At the r²SCAN level, Ni2VSn [C2/m] shows a density of states at the Fermi energy of 0.61 per eV per atom.
At the r²SCAN+U+rVV10 shifted to the HSE06 gap level, Na₃Li₃CoBr₈ [R-3m] shows a direct absorption edge (α = 1 μm⁻¹) of 4.27 eV, a computed excess of the optical onset over the energy gap of 0.37 eV, a direct absorption edge (α = 10 μm⁻¹) of 4.83 eV, a direct absorption coefficient at 589 nm of 0.00 per μm and an ideal solar conversion efficiency of a 0.5 micron thick PV cell without phonon-assisted absorption of 0.0 %.
According to r²SCAN, MgV₂Co₃Sb₃ [Cc] has a mean Bader basin volume V_Bader of Mg of 5.5 Å³, a mean Bader basin volume V_Bader of V of 11.3 Å³, a mean Bader basin volume V_Bader of Co of 15.4 Å³ and a mean Bader basin volume V_Bader of Sb of 24.4 Å³.
At the r²SCAN with HSE06 band edges level, the Asᵢ defect in sodium thioarsenite (Na₃AsS₃) [P2₁3] (at the allowed chemical potentials that minimize its formation energy) shows a formation energy at the VBM for charge state +2 of 0.36 eV, a formation energy at the VBM for charge state +1 of -0.02 eV, a formation energy at the VBM for charge state 0 of 1.59 eV and a formation energy at the VBM for charge state -1 of 3.95 eV.
According to HSE, K2WO4 [C2/m] has a computed E_g of 6.20 eV.
According to r²SCAN, Ba₄Ti₁₁O₂₆ [P1] has a mean Bader basin volume V_Bader of Ba of 23.7 Å³, a mean Bader basin volume V_Bader of Ti of 7.0 Å³ and a mean Bader basin volume V_Bader of O of 13.9 Å³.
At the r²SCAN+U+rVV10 level, V₂Cl₃F [C2/m] shows a hole effective mass along b of 3.3 mₑ.
At the r²SCAN + SOC level, free holes in ordered HgTe₀.₇₅Se₀.₂₅ [Pmn2₁] (remark: The undoped crystal's own electrons and holes change the coefficient by 10 μV/K or more up to 10¹⁹ per cm³ at 300 K, up to 10²⁰ at 600 K and up to 10²⁰ at 900 K, and the second set's often at heavier doping and lower temperature too. Those values, of which some even have their sign reversed, hang on the gap, and on giving electrons and holes the same relaxation time. r2SCAN usually makes a gap too narrow. HSE06 gives these bands no gap) shows a thermoelectric power (TEP) at 900 K with doping of 1e+18 per cubic centimetre of -63 μV K⁻¹, a thermoelectric power (TEP) at 900 K with doping of 1e+19 per cubic centimetre of -35 μV K⁻¹, a thermoelectric power (TEP) at 900 K with doping of 1e+20 per cubic centimetre of 147 μV K⁻¹ and a thermoelectric power (TEP) at 900 K with doping of 1e+21 per cubic centimetre of 75 μV K⁻¹.
According to r²SCAN, CaSc2O4 [Pnma] (at 300 K) has a median group velocity v_g of the heat carriers in the most thermally resistive direction of 3.3 km/s and a κ-weighted median phonon lifetime for transport along the least conductive direction of 5.9 ps.
According to r²SCAN, SrPtIn [P-62m] has an unscreened intraband plasma energy of 3.66 eV, a minimum principal-axis bare plasma energy ħω_p,min of 3.47 eV, a lowest plasmon energy of 11.55 eV, a quasi-static Q_LSPR (−ε_1/ε_2) at 633 nm of 0.49, a percentage of solar radiation absorbed by an opaque slab of 41 % and a luminous transmittance T_lum for a 10 nm thin film of 36 %.
At the r²SCAN shifted to the HSE06 gap level, Au₃PoO₆ [C2/m] shows a n_∞ of 4.34, an electronic dielectric constant of 18.8, a static electronic birefringence of 3.106, a birefringence (λ = 589 nm) of 2.377 and a direct absorption edge (α = 1 μm⁻¹) of 1.12 eV.
At the r²SCAN + SOC level, C₁₄H₁₂N₂O₄SZn [P-1] shows a spin splitting of the valence band of 0.00 meV, a valence-band spin-splitting constant of 0.00 eV Å, a spin splitting of the conduction band of 0.00 meV and a spin-splitting strength α in the conduction band of 0.00 eV Å.
According to r²SCAN, ZrPtAg [I4mm] (keeping the TiPtAg lattice) (remark: without LO-TO splitting) has a top zone-centre optical mode of 240 cm⁻¹.
At the r²SCAN+rVV10 with HSE06 band edges level, zircon-type ZrSiO₄ (110) covered by trigonal Ta₂C (01-11) (remark: this method failed a lab check: a barrier's change between two metals on one substrate) shows an electron Schottky barrier of 1.47 eV and a hole Schottky barrier of 5.02 eV.
At the r²SCAN level, LiY₃Tl₄ [R-3m] shows a d_NN(Y–Tl) of 3.12 Å and a d_NN(Li–Tl) of 3.19 Å.
According to r²SCAN + SOC, free holes in Na₃H₅Se₄O₁₆ [P-1] (remark: The holes are so heavy that they may hop rather than move in bands, which the calculation assumes) has a thermoelectric power (TEP) at 300 K with doping of 1e+18 per cubic centimetre of 806 μV K⁻¹, a thermoelectric power (TEP) at 300 K with doping of 1e+19 per cubic centimetre of 607 μV K⁻¹, a thermoelectric power (TEP) at 300 K with doping of 1e+20 per cubic centimetre of 409 μV K⁻¹ and a thermoelectric power (TEP) at 300 K with doping of 1e+21 per cubic centimetre of 208 μV K⁻¹.